Calculated properties

crystal & space group & method & result \\
\hline
Mo2Pt3Ni & P-6m2 & LDA & unit-cell volume 84.79 Å³; number of formula units Z 1 \\
Hf2TaZrS8 & P3m1 & LDA & unit-cell volume 240.7 Å³; number of atoms in the cell 12 \\
Sc4Sb2PS & P4/mmm & HSE06 & unit-cell volume 174.9 Å³; number of formula units Z 1; volume per atom 21.86 Å³ \\
Al4SbAs2P & P-42m & PBE+D3 & unit-cell volume 192.4 Å³; number of atoms in the cell 8 \\
RuNiSi4 & R-3m & MACE-MPA-0 (machine-learned potential) & unit-cell volume (hexagonal axes, Z = 3) 258.7 Å³ \\
CdHgBr4 & P-4m2 & PBE+D3 & unit-cell volume 201.9 Å³; number of formula units Z 1 \\
CaGdPTe & R3m & HSE12 & unit-cell volume (hexagonal axes, Z = 3) 333.6 Å³; volume per atom 27.80 Å³ \\
ordered K0.75Rb0.25ClF & Amm2 & r2SCAN+rVV10 & unit-cell volume 527.1 Å³; number of atoms in the cell 24; volume per atom 21.96 Å³ \\
D019 Fe3Ga & P6_3/mmc & GAM & unit-cell volume 101.2 Å³; number of formula units Z 2; volume per atom 12.64 Å³ \\
Sc2N & P6_3mc & rMS-RPBEl & unit-cell volume 98.95 Å³; number of formula units Z 2 \\
Ga3VO7 & R3m & r2SCAN+rVV10 & unit-cell volume (hexagonal axes) 388.6 Å³; number of formula units Z 3 \\
GeBi3SbSe7 & P3m1 & r2SCAN+rVV10 & unit-cell volume (12 atoms) 329.6 Å³; volume per atom 27.47 Å³ \\
CsCl-type CaHg & - & PBE & unit-cell volume 54.96 Å³; number of formula units Z 1; volume per atom 27.48 Å³ \\
Sc2Zr7N10 & Cmcm & r2SCAN & unit-cell volume (Z = 4) 911.2 Å³; volume per atom 11.99 Å³ \\
Ba2Al2O5 & Immm & HSE06 & unit-cell volume (Z = 2) 404.7 Å³ \\
Y2Hf3N6 & C2/m & r2SCAN & unit-cell volume 303.2 Å³; number of atoms in the cell 22 \\
Na2AgAsS4 & I-4 & BEEF-vdW & unit-cell volume (16 atoms) 383.0 Å³ \\
Rb4KTl3Cl8 & R-3m & r2SCAN+rVV10 & unit-cell volume (hexagonal axes, 48 atoms) 1602 Å³ \\
LiCuS & Cmcm & optB88-vdW & unit-cell volume (Z = 4) 185.3 Å³ \\
Zr4Si4Te2SeS & I4mm & MACE-MPA-0 (machine-learned potential) & unit-cell volume 474.9 Å³; number of formula units Z 2 \\
CrMoB2 & Amm2 & r2SCAN & unit-cell volume (8 atoms) 74.72 Å³ \\
Ni3Ge4 & R-3m & r2SCAN & unit-cell volume (hexagonal axes) 300.8 Å³; number of atoms in the cell 21 \\
MnCoNi4 & Pmmm & r2SCAN & unit-cell volume (Z = 1) 66.28 Å³; volume per atom 11.05 Å³ \\
LaYPS & R3m & PBEsol & unit-cell volume (hexagonal axes) 280.2 Å³; number of formula units Z 3 \\
Li2PbCl6 & R3 & r2SCAN+rVV10 & unit-cell volume (hexagonal axes) 609.9 Å³; number of formula units Z 3 \\
KNiCl3 & Pnma & r2SCAN+U+rVV10 & unit-cell volume (Z = 4) 436.6 Å³; volume per atom 21.83 Å³ \\
Ca3Sn & P6_3/mmc & r2SCAN & unit-cell volume 249.3 Å³; number of atoms in the cell 8 \\
Y2Se3 & P2_1/m & PET-OMAD-S (machine-learned potential) & unit-cell volume 281.8 Å³; number of atoms in the cell 10 \\
NaLiTcO4 & Cmcm & r2SCAN & unit-cell volume 369.3 Å³; number of atoms in the cell 28; volume per atom 13.19 Å³ \\
PbZnSSe & P-6m2 & rev-vdW-DF2 & unit-cell volume 247.0 Å³; number of atoms in the cell 8; volume per atom 30.87 Å³ \\
RbLiSiF6 & F-43m & r2SCAN & unit-cell volume (36 atoms) 480.2 Å³; volume per atom 13.34 Å³ \\
HfZrNb2N4 & Pmm2 & PBEsol & unit-cell volume 87.82 Å³; number of atoms in the cell 8 \\